{"formula": "ZrTi2S3Se3", "sg": "R3", "xc": "LDA", "unit cell volume (hexagonal axes) [Å³]": 536.0, "number of atoms in the cell": 27}
{"formula": "AlGaZn3S6", "sg": "R3m", "xc": "HSE06", "volume of the unit cell (hexagonal axes, 33 atoms) [Å³]": 645.7}
{"formula": "Cu3Ba2S5", "sg": "Cmmm", "xc": "HSE06", "volume of the unit cell [Å³]": 485.9, "number of atoms in the cell": 20}
{"formula": "La3Ni2O7 (La327)", "sg": "I4/mmm", "xc": "r2SCAN", "unit cell volume (Z = 2) [Å³]": 298.3, "volume per atom [Å³]": 12.43}
{"formula": "SnPb2SeTe2", "sg": "P3m1", "xc": "r2SCAN", "cell volume (Z = 1) [Å³]": 193.0}
{"formula": "InPtSi", "sg": "R-3m", "xc": "r2SCAN", "conventional cell volume (hexagonal axes, Z = 6) [Å³]": 337.7, "volume per atom [Å³]": 18.76}
{"formula": "inverse spinel Zn2SnO4", "sg": "Imma", "xc": "r²SCANh", "conventional cell volume (28 atoms) [Å³]": 321.7}
{"formula": "TiCoPt2Al2", "sg": "Amm2", "xc": "PET-OMat-S (machine-learned potential)", "unit-cell volume (Z = 2) [Å³]": 170.9}